Simulation summary

r2SCAN predicts that amorphous Hf$_{0.6}$Ta$_{0.4}$O$_{2.2}$ deposited on 4H-SiC (remark: a learned potential made the glass) has a mass density of the insulator of 7.970 g cm⁻³ and an optical dielectric constant of the insulator of 3.970. r2SCAN predicts that amorphous Si0.7Ti0.3O2 on GaN (remark: a learned potential made the glass) has a mass density of the insulator of 2.36 g cm⁻³ and an optical dielectric constant of the insulator of 2.53.